According to LDA, B1 N3 Zr4 [Pm-3m, cubic] has a volume of the conventional unit cell (Z = 1) of 95.92 Å³ and a volume per atom of 11.99 Å³.
According to r2SCAN, S1 Se1 V1 [R3m, rhombohedral] has a cell volume (hexagonal axes, Z = 12) of 706.0 Å³.
According to r2SCAN, layered perovskite Sr2RuO4 [I4/mmm] has a unit cell volume of 192.1 Å³ and a number of atoms in the cell of 14.
According to HSE06, Ca2 Mg1 S1 Te2 [Immm, orthorhombic] has a conventional cell volume (Z = 2) of 331.6 Å³ and a volume per atom of 27.64 Å³.
At the r2SCAN+rVV10 level, SiSeS [P21/c] shows a cell volume (12 atoms) of 300.1 Å³.
According to HSEsol, Au2 Cu1 Pt3 [P-3m1, trigonal] has a conventional cell volume (6 atoms) of 89.93 Å³.
At the rev-vdW-DF2 level, MoO3 [Cmcm] shows a unit-cell volume (Z = 4) of 203.6 Å³.
According to MACE-MPA-0 (machine-learned potential), Br6 K1 Rb1 Se1 [P4/nmm, tetragonal] has a unit cell volume of 633.9 Å³ and a number of formula units Z of 2.
According to LDA, hcp Ni [P63/mmc] has a conventional cell volume of 20.16 Å³, a number of atoms in the cell of 2 and a volume per atom of 10.08 Å³.
At the PET-OMat-S (machine-learned potential) level, Al1 Fe8 [I4/mmm, tetragonal] shows a cell volume V (18 atoms) of 208.6 Å³ and a volume per atom of 11.59 Å³.
According to r2SCAN, As3 Be2 Sb1 Si2 [C2, monoclinic] has a unit cell volume of 325.0 Å³, a number of formula units Z of 2 and a volume per atom of 20.31 Å³.
According to r2SCAN+D3(BJ), As1 P1 Te3 [Cm, monoclinic] has a cell volume (20 atoms) of 565.2 Å³.